Compound; Symmetry; Theory; Remark; Result
ordered ZnGe0.5Si0.5P2; I-4, tetragonal; r²SCAN+SOC; -; undoped conductivity over relaxation time (900 K) 0.0015 ×10¹⁸ per Ω m s
ScHCl; R-3m; HSE06+SOC; -; "undoped conductivity over relaxation time (a, 300 K) 49 ×10¹⁸ per Ω m s; undoped conductivity over relaxation time (a, 600 K) 52 ×10¹⁸ per Ω m s; undoped conductivity over relaxation time (a, 900 K) 57 ×10¹⁸ per Ω m s"
Ag2CdSnTe4; I-42m, tetragonal; r²SCAN+SOC; The undoped crystal's own electrons and holes change the coefficient by 10 μV/K or more up to 10¹⁹ per cm³ at 300 K, up to 10¹⁹ at 600 K and up to 10²⁰ at 900 K, and the second set's often at heavier doping and lower temperature too. Those values, of which some even have their sign reversed, hang on the gap, and on giving electrons and holes the same relaxation time. r2SCAN usually makes a gap too narrow. HSE06 gives these bands a gap of 0.38 eV; "undoped conductivity over relaxation time (300 K) 0.29 ×10¹⁸ per Ω m s; undoped conductivity over relaxation time (600 K) 1.0 ×10¹⁸ per Ω m s; undoped conductivity over relaxation time (900 K) 2.5 ×10¹⁸ per Ω m s"
BaZn2Sb2; Pnma, orthorhombic; r²SCAN+SOC; The undoped crystal's own electrons and holes change the coefficient by 10 μV/K or more up to 10¹⁹ per cm³ at 300 K, up to 10²⁰ at 600 K and up to 10²⁰ at 900 K, and the second set's often at heavier doping and lower temperature too. Those values, of which some even have their sign reversed, hang on the overlap, and on giving electrons and holes the same relaxation time. r2SCAN can close a real gap. HSE06 gives these bands a gap of 0.05 eV; "undoped conductivity over relaxation time (c, 300 K) 1.1 ×10¹⁸ per Ω m s; undoped conductivity over relaxation time (c, 600 K) 2.4 ×10¹⁸ per Ω m s; undoped conductivity over relaxation time (c, 900 K) 4.2 ×10¹⁸ per Ω m s"
SnGe3S4; Pm; HSE06+SOC; -; "undoped conductivity over relaxation time (best conducting, 900 K) 0.0016 ×10¹⁸ per Ω m s; undoped conductivity over relaxation time (second, 900 K) 0.0012 ×10¹⁸ per Ω m s; undoped conductivity over relaxation time (third, 900 K) 0.0012 ×10¹⁸ per Ω m s"
TaSe3; P21/m; HSE06+SOC; -; "undoped conductivity over relaxation time (300 K) 4.5 ×10¹⁸ per Ω m s; undoped conductivity over relaxation time (600 K) 8.5 ×10¹⁸ per Ω m s; undoped conductivity over relaxation time (900 K) 12 ×10¹⁸ per Ω m s"
ordered BeGeAs1.5P0.5; C2, monoclinic; r²SCAN+SOC; The undoped crystal's own electrons and holes change the coefficient by 10 μV/K or more up to 10¹⁸ per cm³ at 900 K, and the second set's often at heavier doping and lower temperature too. Those values hang on the gap, and on giving electrons and holes the same relaxation time. r2SCAN usually makes a gap too narrow. HSE06 gives these bands a gap of 1.24 eV; "undoped conductivity over relaxation time (600 K) 0.0011 ×10¹⁸ per Ω m s; undoped conductivity over relaxation time (900 K) 0.035 ×10¹⁸ per Ω m s"
Er2NiAs2; P6_3/mmc, hexagonal; r²SCAN+SOC; The undoped crystal's own electrons and holes change the coefficient by 10 μV/K or more up to 10²¹ per cm³ at 300 K, up to 10²¹ at 600 K and up to 10²¹ at 900 K, and the second set's often at heavier doping and lower temperature too. Those values, of which some even have their sign reversed, hang on the overlap, and on giving electrons and holes the same relaxation time. r2SCAN can close a real gap. In the DFT code and without spin-orbit coupling, HSE06 gives these bands no gap; "undoped conductivity over relaxation time (300 K) 88 ×10¹⁸ per Ω m s; undoped conductivity over relaxation time (600 K) 92 ×10¹⁸ per Ω m s; undoped conductivity over relaxation time (900 K) 96 ×10¹⁸ per Ω m s"
Ag2CdSiTe3Se; Cm, monoclinic; HSE06+SOC; -; "undoped conductivity over relaxation time (best conducting, 600 K) 0.00019 ×10¹⁸ per Ω m s; undoped conductivity over relaxation time (best conducting, 900 K) 0.011 ×10¹⁸ per Ω m s; undoped conductivity over relaxation time (second, 600 K) 0.00014 ×10¹⁸ per Ω m s; undoped conductivity over relaxation time (second, 900 K) 0.0077 ×10¹⁸ per Ω m s; undoped conductivity over relaxation time (third, 600 K) 0.00013 ×10¹⁸ per Ω m s; undoped conductivity over relaxation time (third, 900 K) 0.0074 ×10¹⁸ per Ω m s"
Ba2YInTe5; Cmc2_1, orthorhombic; r²SCAN+SOC; The undoped crystal's own electrons and holes change the coefficient by 10 μV/K or more up to 10¹⁸ per cm³ at 900 K, and the second set's often at heavier doping and lower temperature too. Those values hang on the gap, and on giving electrons and holes the same relaxation time. r2SCAN usually makes a gap too narrow. HSE06 gives these bands a gap of 1.14 eV; "undoped conductivity over relaxation time (a, 600 K) 0.0015 ×10¹⁸ per Ω m s; undoped conductivity over relaxation time (a, 900 K) 0.046 ×10¹⁸ per Ω m s; undoped conductivity over relaxation time (b, 600 K) 0.00045 ×10¹⁸ per Ω m s; undoped conductivity over relaxation time (b, 900 K) 0.011 ×10¹⁸ per Ω m s; undoped conductivity over relaxation time (c, 600 K) 0.00089 ×10¹⁸ per Ω m s; undoped conductivity over relaxation time (c, 900 K) 0.026 ×10¹⁸ per Ω m s"
BiIn2S4; Imma, orthorhombic; HSE06+SOC; -; "undoped conductivity over relaxation time (300 K) 200 ×10¹⁸ per Ω m s; undoped conductivity over relaxation time (600 K) 200 ×10¹⁸ per Ω m s; undoped conductivity over relaxation time (900 K) 200 ×10¹⁸ per Ω m s"
YInS2; R3m, rhombohedral; HSE06+SOC; -; undoped conductivity over relaxation time (900 K) 0.0011 ×10¹⁸ per Ω m s
BaBi2Se4; Cmcm, orthorhombic; HSE06+SOC; -; "undoped conductivity over relaxation time (c, 300 K) 0.00060 ×10¹⁸ per Ω m s; undoped conductivity over relaxation time (c, 600 K) 0.089 ×10¹⁸ per Ω m s; undoped conductivity over relaxation time (c, 900 K) 0.56 ×10¹⁸ per Ω m s"
AsSeS; P2_1, monoclinic; HSE06+SOC; -; undoped conductivity over relaxation time (900 K) 7.2e-05 ×10¹⁸ per Ω m s
CoSi3P3; P2_1, monoclinic; r²SCAN+SOC; The undoped crystal's own electrons and holes change the coefficient by 10 μV/K or more up to 10¹⁸ per cm³ at 900 K, and the second set's often at heavier doping and lower temperature too. Those values hang on the gap, and on giving electrons and holes the same relaxation time. r2SCAN usually makes a gap too narrow; "undoped conductivity over relaxation time (best conducting, 900 K) 0.0037 ×10¹⁸ per Ω m s; undoped conductivity over relaxation time (second, 900 K) 0.0022 ×10¹⁸ per Ω m s; undoped conductivity over relaxation time (third, 900 K) 0.0011 ×10¹⁸ per Ω m s"
SrCa2PN; P4/mmm; r²SCAN+SOC; The undoped crystal's own electrons and holes change the coefficient by 10 μV/K or more up to 10¹⁸ per cm³ at 900 K, and the second set's often at heavier doping and lower temperature too. Those values hang on the gap, and on giving electrons and holes the same relaxation time. r2SCAN usually makes a gap too narrow. HSE06 gives these bands a gap of 1.17 eV; "undoped conductivity over relaxation time (a, 600 K) 0.0014 ×10¹⁸ per Ω m s; undoped conductivity over relaxation time (a, 900 K) 0.030 ×10¹⁸ per Ω m s; undoped conductivity over relaxation time (c, 600 K) 0.0057 ×10¹⁸ per Ω m s; undoped conductivity over relaxation time (c, 900 K) 0.10 ×10¹⁸ per Ω m s"
RbAuBr3; C2/m, monoclinic; r²SCAN+SOC; The undoped crystal's own electrons and holes change the coefficient by 10 μV/K or more up to 10¹⁹ per cm³ at 600 K and up to 10²⁰ at 900 K, and the second set's often at heavier doping and lower temperature too. Those values, of which some even have their sign reversed, hang on the gap, and on giving electrons and holes the same relaxation time. r2SCAN usually makes a gap too narrow. HSE06 gives these bands a gap of 0.76 eV; "undoped conductivity over relaxation time (best conducting, 300 K) 0.0043 ×10¹⁸ per Ω m s; undoped conductivity over relaxation time (best conducting, 600 K) 0.51 ×10¹⁸ per Ω m s; undoped conductivity over relaxation time (best conducting, 900 K) 3.0 ×10¹⁸ per Ω m s; undoped conductivity over relaxation time (second, 300 K) 0.0029 ×10¹⁸ per Ω m s; undoped conductivity over relaxation time (second, 600 K) 0.30 ×10¹⁸ per Ω m s; undoped conductivity over relaxation time (second, 900 K) 1.7 ×10¹⁸ per Ω m s"
LaAsTe; Pnma, orthorhombic; r²SCAN+SOC; The undoped crystal's own electrons and holes change the coefficient by 10 μV/K or more up to 10¹⁸ per cm³ at 300 K, up to 10¹⁹ at 600 K and up to 10²⁰ at 900 K, and the second set's often at heavier doping and lower temperature too. Those values hang on the gap, and on giving electrons and holes the same relaxation time. r2SCAN usually makes a gap too narrow. HSE06 gives these bands a gap of 0.39 eV; "undoped conductivity over relaxation time (a, 300 K) 0.049 ×10¹⁸ per Ω m s; undoped conductivity over relaxation time (a, 600 K) 0.80 ×10¹⁸ per Ω m s; undoped conductivity over relaxation time (a, 900 K) 2.2 ×10¹⁸ per Ω m s; undoped conductivity over relaxation time (b, 300 K) 0.054 ×10¹⁸ per Ω m s; undoped conductivity over relaxation time (b, 600 K) 1.1 ×10¹⁸ per Ω m s; undoped conductivity over relaxation time (b, 900 K) 4.1 ×10¹⁸ per Ω m s"
La2AgP2O; C2/m; HSE06+SOC; -; "undoped conductivity over relaxation time (best conducting, 300 K) 6.2e-05 ×10¹⁸ per Ω m s; undoped conductivity over relaxation time (best conducting, 600 K) 0.041 ×10¹⁸ per Ω m s; undoped conductivity over relaxation time (best conducting, 900 K) 0.46 ×10¹⁸ per Ω m s; undoped conductivity over relaxation time (second, 300 K) 6e-05 ×10¹⁸ per Ω m s; undoped conductivity over relaxation time (second, 600 K) 0.035 ×10¹⁸ per Ω m s; undoped conductivity over relaxation time (second, 900 K) 0.34 ×10¹⁸ per Ω m s"
Ca3GaAs3; Pnma, orthorhombic; r²SCAN+SOC; The undoped crystal's own electrons and holes change the coefficient by 10 μV/K or more up to 10¹⁹ per cm³ at 900 K, and the second set's often at heavier doping and lower temperature too. Those values hang on the gap, and on giving electrons and holes the same relaxation time. r2SCAN usually makes a gap too narrow. HSE06 gives these bands a gap of 0.95 eV; "undoped conductivity over relaxation time (a, 600 K) 0.0036 ×10¹⁸ per Ω m s; undoped conductivity over relaxation time (a, 900 K) 0.058 ×10¹⁸ per Ω m s; undoped conductivity over relaxation time (b, 600 K) 0.015 ×10¹⁸ per Ω m s; undoped conductivity over relaxation time (b, 900 K) 0.26 ×10¹⁸ per Ω m s; undoped conductivity over relaxation time (c, 600 K) 0.0022 ×10¹⁸ per Ω m s; undoped conductivity over relaxation time (c, 900 K) 0.034 ×10¹⁸ per Ω m s"
Ag2HgGeTe2S2; C2; HSE06+SOC; -; "undoped conductivity over relaxation time (best conducting, 600 K) 0.0024 ×10¹⁸ per Ω m s; undoped conductivity over relaxation time (best conducting, 900 K) 0.055 ×10¹⁸ per Ω m s; undoped conductivity over relaxation time (second, 600 K) 0.0022 ×10¹⁸ per Ω m s; undoped conductivity over relaxation time (second, 900 K) 0.050 ×10¹⁸ per Ω m s; undoped conductivity over relaxation time (third, 600 K) 0.0017 ×10¹⁸ per Ω m s; undoped conductivity over relaxation time (third, 900 K) 0.043 ×10¹⁸ per Ω m s"
CaP3; P-1; r²SCAN+SOC; The undoped crystal's own electrons and holes change the coefficient by 10 μV/K or more up to 10¹⁹ per cm³ at 300 K, up to 10²⁰ at 600 K and up to 10²⁰ at 900 K, and the second set's often at heavier doping and lower temperature too. Those values, of which some even have their sign reversed, hang on the gap, and on giving electrons and holes the same relaxation time. r2SCAN usually makes a gap too narrow. HSE06 gives these bands a gap of 0.33 eV; "undoped conductivity over relaxation time (300 K) 0.79 ×10¹⁸ per Ω m s; undoped conductivity over relaxation time (600 K) 2.2 ×10¹⁸ per Ω m s; undoped conductivity over relaxation time (900 K) 4.1 ×10¹⁸ per Ω m s"
Ag3AsO4; P-43n, cubic; r²SCAN+SOC; The undoped crystal's own electrons and holes change the coefficient by 10 μV/K or more up to 10²⁰ per cm³ at 300 K, up to 10²⁰ at 600 K and up to 10²¹ at 900 K, and the second set's often at heavier doping and lower temperature too. Those values, of which some even have their sign reversed, hang on the gap, and on giving electrons and holes the same relaxation time. r2SCAN usually makes a gap too narrow. HSE06 gives these bands a gap of 1.23 eV; "undoped conductivity over relaxation time (300 K) 0.59 ×10¹⁸ per Ω m s; undoped conductivity over relaxation time (600 K) 2.8 ×10¹⁸ per Ω m s; undoped conductivity over relaxation time (900 K) 6.0 ×10¹⁸ per Ω m s"
TiP2S6; Fdd2, orthorhombic; r²SCAN+SOC; -; undoped conductivity over relaxation time (900 K) 0.00049 ×10¹⁸ per Ω m s
BiS2; C2/m, monoclinic; r²SCAN+SOC; The undoped crystal's own electrons and holes change the coefficient by 10 μV/K or more up to 10¹⁸ per cm³ at 900 K, and the second set's often at heavier doping and lower temperature too. Those values hang on the gap, and on giving electrons and holes the same relaxation time. r2SCAN usually makes a gap too narrow. HSE06 gives these bands a gap of 1.47 eV; "undoped conductivity over relaxation time (best conducting, 600 K) 0.00085 ×10¹⁸ per Ω m s; undoped conductivity over relaxation time (best conducting, 900 K) 0.050 ×10¹⁸ per Ω m s; undoped conductivity over relaxation time (second, 600 K) 0.00035 ×10¹⁸ per Ω m s; undoped conductivity over relaxation time (second, 900 K) 0.020 ×10¹⁸ per Ω m s; undoped conductivity over relaxation time (third, 600 K) 0.00017 ×10¹⁸ per Ω m s; undoped conductivity over relaxation time (third, 900 K) 0.012 ×10¹⁸ per Ω m s"
wurtzite-stannite Cu2ZnGeS4; -; r²SCAN+SOC; The undoped crystal's own electrons and holes change the coefficient by 10 μV/K or more up to 10¹⁸ per cm³ at 900 K, and the second set's often at heavier doping and lower temperature too. Those values hang on the gap, and on giving electrons and holes the same relaxation time. r2SCAN usually makes a gap too narrow. HSE06 gives these bands a gap of 1.77 eV; "undoped conductivity over relaxation time (a, 600 K) 0.00080 ×10¹⁸ per Ω m s; undoped conductivity over relaxation time (a, 900 K) 0.029 ×10¹⁸ per Ω m s; undoped conductivity over relaxation time (b, 600 K) 0.00047 ×10¹⁸ per Ω m s; undoped conductivity over relaxation time (b, 900 K) 0.015 ×10¹⁸ per Ω m s; undoped conductivity over relaxation time (c, 600 K) 0.00060 ×10¹⁸ per Ω m s; undoped conductivity over relaxation time (c, 900 K) 0.019 ×10¹⁸ per Ω m s"
ScAlCO; R-3m, rhombohedral; r²SCAN+SOC; The undoped crystal's own electrons and holes change the coefficient by 10 μV/K or more up to 10¹⁸ per cm³ at 600 K and up to 10¹⁹ at 900 K, and the second set's often at heavier doping and lower temperature too. Those values hang on the gap, and on giving electrons and holes the same relaxation time. r2SCAN usually makes a gap too narrow. HSE06 gives these bands a gap of 1.18 eV; "undoped conductivity over relaxation time (300 K) 3.3e-05 ×10¹⁸ per Ω m s; undoped conductivity over relaxation time (600 K) 0.034 ×10¹⁸ per Ω m s; undoped conductivity over relaxation time (900 K) 0.42 ×10¹⁸ per Ω m s"
Sr2CaPN; P4/mmm, tetragonal; r²SCAN+SOC; The undoped crystal's own electrons and holes change the coefficient by 10 μV/K or more up to 10¹⁹ per cm³ at 900 K, and the second set's often at heavier doping and lower temperature too. Those values hang on the gap, and on giving electrons and holes the same relaxation time. r2SCAN usually makes a gap too narrow. HSE06 gives these bands a gap of 1.06 eV; "undoped conductivity over relaxation time (600 K) 0.0053 ×10¹⁸ per Ω m s; undoped conductivity over relaxation time (900 K) 0.084 ×10¹⁸ per Ω m s"
ordered Sb2Te1.5Se1.5; Cm, monoclinic; r²SCAN+SOC; The undoped crystal's own electrons and holes change the coefficient by 10 μV/K or more up to 10¹⁸ per cm³ at 300 K, up to 10¹⁹ at 600 K and up to 10²⁰ at 900 K, and the second set's often at heavier doping and lower temperature too. Those values hang on the gap, and on giving electrons and holes the same relaxation time. r2SCAN usually makes a gap too narrow. HSE06 gives these bands a gap of 0.06 eV; "undoped conductivity over relaxation time (300 K) 0.29 ×10¹⁸ per Ω m s; undoped conductivity over relaxation time (600 K) 1.0 ×10¹⁸ per Ω m s; undoped conductivity over relaxation time (900 K) 2.6 ×10¹⁸ per Ω m s"
TiSn2O4; P4_2/mbc, tetragonal; r²SCAN+SOC; The undoped crystal's own electrons and holes change the coefficient by 10 μV/K or more up to 10¹⁸ per cm³ at 900 K, and the second set's often at heavier doping and lower temperature too. Those values hang on the gap, and on giving electrons and holes the same relaxation time. r2SCAN usually makes a gap too narrow; "undoped conductivity over relaxation time (600 K) 6.6e-05 ×10¹⁸ per Ω m s; undoped conductivity over relaxation time (900 K) 0.0058 ×10¹⁸ per Ω m s"
AuPS4; P-1, triclinic; r²SCAN+SOC; The undoped crystal's own electrons and holes change the coefficient by 10 μV/K or more up to 10¹⁸ per cm³ at 900 K, and the second set's often at heavier doping and lower temperature too. Those values hang on the gap, and on giving electrons and holes the same relaxation time. r2SCAN usually makes a gap too narrow. HSE06 gives these bands a gap of 1.90 eV; "undoped conductivity over relaxation time (600 K) 6.1e-05 ×10¹⁸ per Ω m s; undoped conductivity over relaxation time (900 K) 0.0048 ×10¹⁸ per Ω m s"
SrCu2O4; I4_1/a, tetragonal; r²SCAN+SOC; "The undoped crystal's own electrons and holes change the coefficient by 10 μV/K or more up to 10¹⁸ per cm³ at 600 K and up to 10¹⁹ at 900 K, and the second set's often at heavier doping and lower temperature too. Those values, of which some even have their sign reversed, hang on the gap, and on giving electrons and holes the same relaxation time. r2SCAN usually makes a gap too narrow. HSE06 gives these bands a gap of 2.30 eV; The holes are so heavy that they may hop rather than move in bands, which the calculation assumes"; "undoped conductivity over relaxation time (a, 600 K) 0.00081 ×10¹⁸ per Ω m s; undoped conductivity over relaxation time (a, 900 K) 0.028 ×10¹⁸ per Ω m s; undoped conductivity over relaxation time (c, 600 K) 0.00090 ×10¹⁸ per Ω m s; undoped conductivity over relaxation time (c, 900 K) 0.036 ×10¹⁸ per Ω m s"